DFT results

- (001)-oriented CaFe3O13P3 surface (No. 11), outermost layer O, subsurface O and P, from the bulk band edges: HSE surface electron affinity (EA) 5.86 eV
- (100)-oriented KP surface (No. 19), 6.0 Å thick film: HISS surface electron affinity (EA) 1.52 eV
- (110)-oriented Nb3NaO8 surface (No. 72), outermost layer 2 O, subsurface O and Na2Nb2, from the bulk band edges: r²SCAN surface electron affinity (EA) 3.85 eV
- Sb6S4Se2Te3, neutral sulfur-on-selenium antisite (3-fold site) in a sheet, 30-atom simulation cell: DFT-LDA (remark: doubtful) electron affinity (EA) 4.67 eV
- (001)-oriented monazite-type SrSeO4 surface, 3.5 Å thick film: HSE12s surface electron affinity (EA) 2.34 eV
- (11-1)-oriented monoclinic ZrO2 surface (No. 14), outermost layer O, subsurface O and O, from the bulk band edges: r²SCAN surface electron affinity (EA) 2.97 eV [experimental value: ZrO2 (phase not stated): surface electron affinity = 2.5 eV]
- (110)-oriented PtFeTi2Sb2 surface (No. 122), 6.4 Å thick film: r²SCAN surface electron affinity (EA) 4.21 eV
- (11-20)-oriented Zn2Hg3Te5 surface (No. 160), 4.5 Å thick film: GGA-PBEsol surface electron affinity (EA) 3.56 eV
- (111)-oriented OsSmBa2O6 surface (No. 225), outermost layer half a layer of Sm, subsurface Ba, from the bulk band edges: r²SCAN (remark: The ionisation energy lies outside the usual range, so it may be wrong; 4f levels left out) surface electron affinity (EA) 0.85 eV
- (10-2)-oriented CuTi2O10P2 surface (No. 14), outermost layer O, subsurface Ti, from the bulk band edges: r²SCAN surface electron affinity (EA) 5.71 eV
- (11-20)-oriented ZnCd2SSe2 surface (No. 156), 10.3 Å thick film: HSE surface electron affinity (EA) 3.94 eV
- (100)-oriented GaZnON surface (No. 29), outermost layer GaZnON, subsurface GaZnON, from the bulk band edges: HSE surface electron affinity (EA) 3.92 eV